Calculated properties

[r²SCAN] BaSrGe3 (Cmcm): perceptual lightness L* = 68, a* (CIELAB colour) = 5, colour coordinate b* = -1, colour coordinate C* (CIELAB) = 5
[r²SCAN+U+rVV10] Cs3Cu2CdCl9 (C2/m): EFG tensor eigenvalue V_zz for Cu = -18.0 ×10²¹ V/m², η_Q(Cu) = 0.03, magnitude of the Cu quadrupole coupling constant = 95.9 MHz, max. NQR freq. (Cu) = 47.9 MHz, EFG tensor eigenvalue V_zz for Cd = -14.7 ×10²¹ V/m², η_Q(Cd) = 0.10
[r²SCAN+SOC] monoclinic K2Mg(CO3)2·4H2O (P21/c, No. 14), electrons as charge carriers: maximum power factor per unit relaxation time (PF/τ) at 300 K = 3.2 ×10¹⁰ W/(m K² s), maximum power factor per unit relaxation time (PF/τ) at 600 K = 9.0 ×10¹⁰ W/(m K² s), maximum power factor per unit relaxation time (PF/τ) at 900 K = 15 ×10¹⁰ W/(m K² s)
[HSE06] CaHg2Cl6 (P-1): calculated band gap of the monolayer = 4.48 eV
[r²SCAN] monoclinic Rb3Cd2SbO6 (C2/m, No. 12): electron occupation of the 4p subshell per rubidium atom = 5.9, barycentre of the filled part of the Rb 4p band referenced to the valence band edge E_v = -10.30 eV, electron occupation of the 4d subshell per cadmium atom = 10, barycentre of the filled part of the Cd 4d band referenced to the valence band edge E_v = -6.42 eV, electron occupation of the 5s subshell per antimony atom = 0.7, barycentre of the filled part of the Sb 5s band referenced to the valence band edge E_v = -7.25 eV
[r²SCAN] BaMg5Zn2 (Immm): partial DOS of Ba 5d states at E_F per eV and Ba atom = 1.07, partial DOS of Zn 3d states at E_F per eV and Zn atom = 0.005
[r²SCAN+rVV10] monoclinic zirconium triselenide (001) covered by monoclinic titanium trisulfide (10-1): ideal work of separation = 0.30 J/m^2, shortest nearest-neighbour distance across the interface = 3.36 Å, interface dipole (ID) = 0.12 eV
[r²SCAN] orthorhombic AgScHfS4 (Imma, No. 74): lattice vibrational free energy at 50 K = 37 meV/atom, lattice vibrational free energy at 100 K = 33 meV/atom, lattice vibrational free energy at 200 K = 15 meV/atom, lattice vibrational free energy at 298 K = -12 meV/atom, lattice vibrational free energy at 600 K = -139 meV/atom, lattice vibrational free energy at 1000 K = -365 meV/atom
[r²SCAN] monoclinic Mo3Ag (P2/m, No. 10): lowest zone-centre optic mode frequency (negative when imaginary) = 52.44 cm^-1
[r²SCAN] orthorhombic LaCo2Si4 (Pnma, No. 62): volume-normalized absorption cross section of a small nanosphere in water (400–700 nm) = 11 μm²/μm³, volume-normalized absorption cross section of a small nanosphere in water (700–1350 nm) = 3.8 μm²/μm³
[r²SCAN] Na3InCr2S6 (C2/m): electron band mass = 2.00 m_0
[r²SCAN-L] tetragonal SrNiRuGe2 (I-4m2, No. 119), (100) biaxial strain, ε = +0.8%: DOS near E_F (about ±0.2 eV) = 0.357 states/eV per atom, strain energy E_s = 0.875 meV/atom, ⟨σ_∥⟩ (tension positive) = 1.116 GPa
[r²SCAN shifted to the HSE06 gap] RbInP2O7 (P21/c): n(0) = 1.58, high-frequency relative permittivity = 2.51, index of refraction n for 589 nm light = 1.60, long-wavelength birefringence = 0.010, optical birefringence at 589 nm = 0.011, Abbe's number = 75
[r²SCAN] tetragonal Cs2CeZnO4 (I-4, No. 82): electron occupation of the 3d subshell per zinc atom = 9.9, barycentre of the filled part of the Zn 3d band referenced to the valence band edge E_v = -4.35 eV, electron occupation of the 2p subshell per oxygen atom = 5.0, barycentre of the filled part of the O 2p band referenced to the valence band edge E_v = -1.58 eV
[r²SCAN] monoclinic Na5PuS5 (C2/m, No. 12): hull distance = 71 meV/atom, energy of cohesion = 3.51 eV/atom, crystal density = 3.24 g/cm3, spin-orbit-corrected formation energy per atom = -1.405 eV/atom
[HSE06+SOC] tetragonal Cd2GeSiAs4 (I-4, No. 82): conductivity-to-relaxation-time ratio (undoped, a direction, 600 K) = 0.00012 ×10¹⁸ per Ω m s, conductivity-to-relaxation-time ratio (undoped, a direction, 900 K) = 0.0067 ×10¹⁸ per Ω m s, σ_cc/τ at zero doping and T = 600 K = 0.00014 ×10¹⁸ per Ω m s, σ_cc/τ at zero doping and T = 900 K = 0.0073 ×10¹⁸ per Ω m s
[r²SCAN+rVV10] orthorhombic Bi2CuZrS5 (Cmc21, No. 36): electron occupation of the 3p subshell per sulfur atom = 4.7, normalized first moment of the occupied S 3p projected density of states about E_F = -4.10 eV
[r²SCAN+rVV10] K2Zn2BiAs (P-6m2): electron occupation of the 6p subshell per bismuth atom = 4.6, normalized first moment of the occupied Bi 6p projected density of states about E_F = -2.26 eV, electron occupation of the 4s subshell per arsenic atom = 1.8, normalized first moment of the occupied As 4s projected density of states about E_F = -10.84 eV, electron occupation of the 4p subshell per arsenic atom = 4.6, normalized first moment of the occupied As 4p projected density of states about E_F = -2.44 eV
[HSE06+SOC] C6H10N3O6PZn (P-1), holes (remark: The holes are so heavy that they may hop rather than move in bands, which the calculation assumes): Seebeck coefficient α for a doping density of 1e+18/cm³ at 300 K = 735 μV/K, Seebeck coefficient α for a doping density of 1e+19/cm³ at 300 K = 536 μV/K, Seebeck coefficient α for a doping density of 1e+20/cm³ at 300 K = 336 μV/K, Seebeck coefficient α for a doping density of 1e+21/cm³ at 300 K = 122 μV/K
[r²SCAN+rVV10] monoclinic PbSn5Cl12 (C2/m, No. 12): EFG tensor eigenvalue V_zz for Pb = 11.8 ×10²¹ V/m², η_Q(Pb) = 0.00
[SCAN] V3Se (Pm-3n): DOS near E_F (about ±0.4 eV) = 0.578 states/eV per atom
[r²SCAN+rVV10 shifted to the HSE06 gap] monoclinic Na2TcI8 (C2/m, No. 12): real part of the refractive index for E ∥ b at 589 nm = 2.40, n(589 nm) at 55° from c = 2.53, n (λ = 589 nm, E at 20° to a) = 3.92
[r²SCAN] tetragonal BaSnS3 (P4mm, No. 99): unit-cell parameter a = 4.764 Å, unit cell dimension c = 6.144 Å, crystal density = 4.194 g/cm3, average nearest-neighbor distance ⟨d_NN⟩ = 2.609 Å, average distance from Sn to its 6 nearest neighbors = 2.720 Å; vs lab value: BaSnS3 (monoclinic): density = 4.14 g/cm³ (experimental)
[r²SCAN+rVV10] rhombohedral TiZrSnS6 (R3, No. 146): unit-cell parameter a = 6.230 Å, unit cell dimension c = 17.59 Å, crystal density = 3.792 g/cm3, average nearest-neighbor distance ⟨d_NN⟩ = 2.476 Å
[r²SCAN] LTO La2CuO4: Neel temperature = 248 K, T_MF = 449 K, magnon bandwidth = 468 meV, maximum magnon velocity v_max = 160 km s⁻¹; vs lab value: Néel temperature = 325 K (approximate, neutron scattering)
[r²SCAN+rVV10] MgPt2 (P-3m1): volume = 15.2 Å^3/atom
[HSE06] Heusler Ru2TiSn (Fm-3m), Ga on Sn's site: (0/-) defect level above the top of the valence band = 0.00 eV, (0/-) defect level below the bottom of the conduction band = 0.67 eV
[r²SCAN] tetragonal Hf2IrPtCu2Al2 (P-4m2, No. 115), fixed Ti2IrPtCu2Al2 cell: calculated band-gap energy = 0.00 eV
[PBEsol] monoclinic Sn4Ge3C (Cm, No. 8): volume = 24.9 Å^3/atom
[r²SCAN+rVV10] CsGaBiH (P3m1): hull distance = 0.0 meV/atom, energy of cohesion = 2.54 eV/atom, crystal density = 5.85 g/cm3, spin-orbit-corrected formation energy per atom = -0.351 eV/atom
[N12] CdMg3S3Te (R3m): lowest zone-centre optic mode frequency (negative when imaginary) = 56.97 cm^-1
[r²SCAN] tetragonal CaAg2TiS4 (I-42m, No. 121): C11 = 75.4 GPa, C12 = 57.2 GPa, C13 = 48.5 GPa, C33 = 48.3 GPa, C44 = 12.3 GPa, C66 = 6.5 GPa